Simulation summary

Q: What does r2SCAN with HSE06 band edges give for Mg5Ga2 on β-Ga2O3(010) (remark: this method failed its lab check)?
A: The n-SBH is 0.07 eV and the p-SBH is 4.11 eV.

Q: What does r2SCAN+rVV10 with HSE06 band edges give for P4/mmm TaRu(101) on C2/m SrBi2O4(100) (remark: this method failed a lab check: a barrier's change between two metals on one substrate)?
A: The n-SBH is 0.513 eV and the p-SBH is 3.02 eV.

Task: estimate the r2SCAN with HSE06 band edges result for 4H-SiC(0001) contacted by niobium digermanide (remark: this method failed its lab check).
Answer: n-SBH 1.39 eV and p-SBH 1.74 eV

Task: estimate the r2SCAN+rVV10 with HSE06 band edges result for niobium phosphide (001) on a digallium pentatelluride (101) substrate (remark: this method failed a lab check: a barrier's change between two metals on one substrate).
Answer: n-SBH 1.10 eV

Q: What does r2SCAN with HSE06 band edges give for SiGe(100) contacted by V3Ge?
A: The n-SBH is 0.617 eV and the p-SBH is 0.417 eV.

Task: estimate the r2SCAN+rVV10 with HSE06 band edges result for monolayer ZrS2 on NiTe2 (remark: this method failed a lab check: a barrier's change between two contacts, against spectra).
Answer: n-SBH 0.296 eV and p-SBH 1.69 eV

Q: What does r2SCAN+rVV10 with HSE06 band edges give for tungsten carbide (10-10) on a 4H silicon carbide (10-10) substrate (remark: this method failed a lab check: a barrier's change between two metals on one substrate)?
A: The n-SBH is 1.24 eV and the p-SBH is 1.90 eV.

Task: estimate the r2SCAN+rVV10 with HSE06 band edges result for P63/mmc RhTe(10-10) on Pmc21 InGaN2(100) [wurtzite (11-20)] (remark: this method failed a lab check: a barrier's change between two metals on one substrate).
Answer: n-SBH 0.63 eV and p-SBH 0.96 eV